Calculations on NiAs-type BiPt (P63/mmc) with DFT (r2SCAN) yield a plasma frequency along the a axis of 7.5 eV and a plasma frequency ωp along c of 6.5 eV. Calculations on BiGaTe (Cm) with r2SCAN+rVV10 shifted to the HSE06 gap yield a theoretical optical absorption onset relative to Eg of 0.30 eV, an absorption threshold for vertical transitions at α = 10 μm⁻¹ of 1.34 eV, a direct optical absorption coefficient α at λ = 589 nm of 48 per μm and an ideal solar cell efficiency η (thickness L = 0.5 μm, direct absorption) of 15.2 %. With DFT (r2SCAN), we obtain for Bi2HfZr6 (P-62m) an average volume per atom of 24 Å3/atom. With DFT (PBEsol), we obtain for CdCo3O4 (R-3m) a formation enthalpy of -0.5 eV atom⁻¹. With DFT (r2SCAN), we obtain for Ag2InLa4Pt (R-3m) an electron occupation of the 5d subshell per lanthanum atom of 2.2, an occupied La 5d band centre relative to EF of -2.03 eV, an electron occupation of the 4f subshell per lanthanum atom of 0.2, an occupied La 4f band centre relative to EF of -1.70 eV, an electron occupation of the 5d subshell per platinum atom of 8.9 and an occupied Pt 5d band centre relative to EF of -3.50 eV. Calculations on the (011) face of N3ReZr (Cmcm) with DFT (r2SCAN) yield a γ_surf of 1.3 J/m². Calculations on GdMg3 (Fm-3m) with DFT (r2SCAN) yield an unscreened Drude plasma energy of 3.02 eV, a lowest volume plasmon energy Ep of 11.25 eV, a −Re(ε)/Im(ε) at a wavelength of 633 nm of 0.17, an αs (opaque sample) of 41 %, a T_vis of a 10 nm film of 24 % and a mean imaginary part of the interband dielectric function from 800 to 2500 nm of 34. With DFT (PBEsol), we obtain for FeLiP (P4/nmm) a formation enthalpy of -0.7 eV atom⁻¹. Calculations on electrons in defect chalcopyrite Ga2HgS4 with HSE06 with spin–orbit coupling yield a 300 K Seebeck coefficient when doped to 1e+18 carriers per cubic centimeter of -301 μV K⁻¹, a 300 K Seebeck coefficient when doped to 1e+19 carriers per cubic centimeter of -126 μV K⁻¹ and a 300 K Seebeck coefficient when doped to 1e+20 carriers per cubic centimeter of -34 μV K⁻¹. Calculations on InLi3O6Rh2 (C2/m) with DFT (r2SCAN) yield an energy above the ground-state hull of 5 meV/atom, a cohesive energy per atom of 4.52 eV atom⁻¹ and a D_calc of 6.11 g/cm³. Calculations on IrSr3 (Pnma) with r2SCAN+rVV10 yield an average volume per atom of 35 Å3/atom. Calculations on In2Al3N5 (P63mc) with DFT (r2SCAN) yield an average volume per atom of 12 Å3/atom.